At the DFT (LDA) level, Al3B2P5 in R3m shows a volume of the unit cell (hexagonal axes, 30 atoms) of 496.4 Å³.
According to MACE-MPA-0 (machine-learned potential), monoclinic HfZrNb$_{2}$O$_{8}$ in #6 has a unit cell volume of 152.5 Å³ and a number of formula units Z of 1.
According to RPBE, B1 SrS has a unit cell volume of 231.0 Å³ and a number of atoms in the cell of 8.
At the DFT-r2SCAN level, tetragonal YNi$_{2}$P$_{2}$ in #139 shows a unit cell volume (10 atoms) of 139.2 Å³.
At the SevenNet-0 (machine-learned potential) level, orthorhombic Pt$_{4}$GeSi$_{3}$ in #26 shows a conventional cell volume of 255.3 Å³, a number of atoms in the cell of 16 and a volume per atom of 15.96 Å³.
According to r2SCAN+rVV10, rhombohedral Ca$_{2}$Zn$_{6}$Al in #166 has a volume of the conventional unit cell (hexagonal axes) of 962.3 Å³, a number of formula units Z of 6 and a volume per atom of 17.82 Å³.
At the r2SCAN+rVV10 level, orthorhombic Sr$_{3}$GaSb$_{3}$ in #64 shows a volume of the unit cell (56 atoms) of 1892 Å³.
At the rigid-ion Morse (force field) level, orthorhombic tridymite (SiO$_{2}$) in #20 shows a volume of the conventional unit cell (Z = 8) of 364.3 Å³ and a volume per atom of 15.18 Å³.